Calculated properties

Q: What does r2SCAN+U give for Hf₄EuSr₃O₁₂ in Pm?
A: The site-averaged Eu spin moment (incl. induced contributions) is 6.99 μB.

Task: estimate the r2SCAN+U result for VNbO₄ in C2.
Answer: site-averaged V spin moment (incl. induced contributions) 2 μB

Q: What does r2SCAN+U give for CsFeBP₂O₉H in P2₁/c?
A: The site-averaged Fe spin moment (incl. induced contributions) is 5 μB.